Computed values

Formula & Symmetry & Functional & Result \\
\hline
As$_8$O$_{11}$ & No. 1 & r²SCAN & unit cell volume 329.7 Å³; number of formula units Z 1 \\
Pb$_2$SSe & No. 166 & vdW-DF-cx & unit cell volume (hexagonal axes) 335.1 Å³; number of formula units Z 3 \\
c-zirconia & - & revPBE+D3 & unit cell volume 131.5 Å³; number of formula units Z 4 \\
V$_4$Fe$_2$Si$_5$ & No. 72 & r²SCAN & unit cell volume (Z = 4) 543.0 Å³; volume per atom 12.34 Å³ \\